Calculated properties

Task: estimate the r2SCAN result for CeDyZn2As2O2 (P4mm) (remark: 4f levels left out).
Answer: density 7.19 g/cm³ and net moment without the 4f moments of Dy 1 μB per formula unit

Task: estimate the r2SCAN result for LaPrFeN2 (Pnma).
Answer: density 6.97 g/cm³, energy above competing phases 33 meV/atom and states at Fermi level 0.24 per eV per atom

Task: estimate the r2SCAN result for Mo4N3 (I4/mmm).
Answer: density 9.18 g/cm³, energy above competing phases 221 meV/atom, cohesive energy 5.52 eV/atom and states at Fermi level 0.65 per eV per atom

Q: What does r2SCAN give for Sr10O(AsO4)6 (P-6)?
A: The density is 4.40 g/cm³, the energy above competing phases is 15 meV/atom and the cohesive energy is 5.12 eV/atom.

Q: What does r²SCAN+rVV10 give for non-crystalline Sb43Si20Te37 (remark: a learned potential made the glass)?
A: The density is 5.27 g/cm³.

Task: estimate the r2SCAN result for La2ZrIr3Ge4 (P-4m2).
Answer: density 10.3 g/cm³

Q: What does r²SCAN+U give for IrV2O5 (Pm)?
A: The density is 7.49 g/cm³, the energy above competing phases is 58 meV/atom and the states at Fermi level is 0.18 per eV per atom.

Task: estimate the r²SCAN+D4 result for GeSeS (P21/c).
Answer: density 3.83 g/cm³ and energy above competing phases 16 meV/atom
As measured, GeSeS (α) has a density of 4 g/cm³.